Calculated properties

Calculations on tetragonal MgIn₂Te₄ in I4̄ with r²SCAN+rVV10 yield a heat capacity Cv at 50 K of 83.3 J/(mol K), a heat capacity Cv at 100 K of 132.3 J/(mol K), a heat capacity Cv at 200 K of 161.0 J/(mol K), a heat capacity Cv at 298 K of 168.0 J/(mol K), a heat capacity Cv at 600 K of 172.9 J/(mol K) and a heat capacity Cv at 1000 K of 174.3 J/(mol K).